Simulation summary

r2SCAN+rVV10 gives monoclinic Tl4SeClF in P2_1/m, no. 11 a calculated bandgap of 1.30 eV.
r2SCAN meta-GGA predicts that Ba3AgBi4O12 in Im-3m has a calculated bandgap of 0.00 eV.
r2SCAN meta-GGA gives tetragonal Nb2NiRuSn2 in I-42d, no. 122 a calculated bandgap of 0.36 eV.
vdW-DF3-opt1 gives trigonal WSi5C6 in P3m1, no. 156 a calculated bandgap of 0.00 eV.
HSE06 hybrid DFT gives monoclinic Cs3Nd2TbTe6 in C2/m, no. 12 (remark: 4f levels left out) a calculated bandgap of 1.88 eV.
HSE06 hybrid DFT predicts that KGaBr4 in R3c has a calculated bandgap of 4.91 eV.
HSE06+D3 predicts that BiAsSe2Te in R-3m has a calculated bandgap of 1.06 eV.
HSE06 hybrid DFT predicts that monoclinic La2HfZrO7 in Cm, no. 8 has a calculated bandgap of 5.63 eV.
HSE06 hybrid DFT gives trigonal KPbAsCl6 in P312, no. 149 a calculated bandgap of 3.90 eV.
HSE06 hybrid DFT predicts that C13H10N2O3 in P-1 has a calculated bandgap of 2.76 eV.
HSE06 hybrid DFT predicts that rock-salt BaTe in Fm-3m has a calculated bandgap of 2.30 eV.
r2SCAN meta-GGA predicts that rhombohedral InGa3Sb3As7 in R3m, no. 160 (on the lattice of InGa3Al3As7) has a calculated bandgap of 0.00 eV.
HSE06 hybrid DFT predicts that tetragonal KPtPS4 in I4/mcm, no. 140 has a calculated bandgap of 2.79 eV.
r2SCAN meta-GGA gives monoclinic Hf3C2O in C2/m, no. 12 a calculated bandgap of 0.00 eV.
HSE06 hybrid DFT gives rhombohedral magnesium gallate (MgGa2O4) in R3m, no. 160 a calculated bandgap of 4.36 eV.
HSE06 hybrid DFT predicts that tetragonal BeIn2Te4 in I-4, no. 82 has a calculated bandgap of 1.76 eV.